[GGA-PBE] monoclinic ordered Ta0.5Nb0.5P (space group Cm): unit-cell volume (16 atoms) = 254.9 Å³
[HISS] orthorhombic barium calcium zinc telluride BaCaZnTe3 (space group Cmcm): conventional cell volume (24 atoms) = 807.7 Å³, volume per atom = 33.65 Å³
[HISS] rhombohedral gallium aluminum arsenide Ga4Al3As7 (space group R3m): unit cell volume (hexagonal axes, Z = 3) = 946.1 Å³
[PET-OMat-S+D3(BJ) (machine-learned potential)] trigonal MoSeS (space group P-3m1): unit cell volume (Z = 4) = 222.9 Å³
[GGA-PBEsol] Sc2AlN3 (space group I4/mmm): unit cell volume (Z = 2) = 124.6 Å³, volume per atom = 10.38 Å³
[GGA-PBEsol] orthorhombic SrCaGa2 intermetallic (space group Amm2): unit cell volume = 217.8 Å³, number of formula units Z = 2
[r²SCAN+D3(BJ)] triclinic C24H20ClNO2Se2 (space group P-1): volume of the conventional unit cell = 1080 Å³, number of atoms in the cell = 100, volume per atom = 10.80 Å³
[GGA-PBEsol] orthorhombic Ni3PtAg2Cu2Al8 (space group Fmm2): cell volume V (Z = 4) = 875.8 Å³